Compound  Space group  Method  Result
Cr₂VC₂  Cmcm  DFT-r2SCAN  principal component of the electric field gradient at the vanadium site -2.83 ×10²¹ V/m²; EFG asymmetry (V) 0.27; modulus of the vanadium nuclear quadrupole coupling e²Qq/h 3.56 MHz; max. NQR freq. (V) 0.757 MHz; principal component of the electric field gradient at the chromium site 2.69 ×10²¹ V/m²; EFG asymmetry (Cr) 0.52
AuSb₂Se  C2/m  DFT-r2SCAN  principal component of the electric field gradient at the antimony site 5.81 ×10²¹ V/m²; EFG asymmetry (Sb) 0.00; modulus of the antimony nuclear quadrupole coupling e²Qq/h 76.3 MHz; max. NQR freq. (Sb) 22.9 MHz; principal component of the electric field gradient at the selenium site 2.70 ×10²¹ V/m²; EFG asymmetry (Se) 0.82
Au₆Sr₂SiAs  Pmmn  DFT-r2SCAN  principal component of the electric field gradient at the strontium site -2.49 ×10²¹ V/m²; EFG asymmetry (Sr) 0.67; modulus of the strontium nuclear quadrupole coupling e²Qq/h 18.4 MHz; max. NQR freq. (Sr) 2.95 MHz; principal component of the electric field gradient at the silicon site 1.12 ×10²¹ V/m²
MnZnCu₂S₄  I4̄2m  DFT-r2SCAN  principal component of the electric field gradient at the copper site 0.07 ×10²¹ V/m²; EFG asymmetry (Cu) 0.00; modulus of the copper nuclear quadrupole coupling e²Qq/h 0.377 MHz; max. NQR freq. (Cu) 0.189 MHz; principal component of the electric field gradient at the zinc site 0.05 ×10²¹ V/m²; EFG asymmetry (Zn) 0.00
InNi₂GeO₆  P1  r2SCAN+U  principal component of the electric field gradient at the indium site 5.67 ×10²¹ V/m²; EFG asymmetry (In) 0.07; modulus of the indium nuclear quadrupole coupling e²Qq/h 106 MHz; max. NQR freq. (In) 17.6 MHz; principal component of the electric field gradient at the germanium site 4.28 ×10²¹ V/m²; EFG asymmetry (Ge) 0.38
Rh₃MgC  Pm3̄m  DFT-r2SCAN  principal component of the electric field gradient at the magnesium site 0.00 ×10²¹ V/m²; principal component of the electric field gradient at the rhodium site 0.41 ×10²¹ V/m²; EFG asymmetry (Rh) 0.00; principal component of the electric field gradient at the carbon site 0.00 ×10²¹ V/m²
Au₆TiHf  C2/m  DFT-r2SCAN  principal component of the electric field gradient at the hafnium site 9.45 ×10²¹ V/m²; EFG asymmetry (Hf) 0.04; modulus of the hafnium nuclear quadrupole coupling e²Qq/h 770 MHz; max. NQR freq. (Hf) 165 MHz; principal component of the electric field gradient at the titanium site 4.11 ×10²¹ V/m²; EFG asymmetry (Ti) 0.06
Zr₂PaNa₃Se₆  P1̄  DFT-r2SCAN  principal component of the electric field gradient at the zirconium site -1.86 ×10²¹ V/m²; EFG asymmetry (Zr) 0.31; modulus of the zirconium nuclear quadrupole coupling e²Qq/h 7.91 MHz; max. NQR freq. (Zr) 2.33 MHz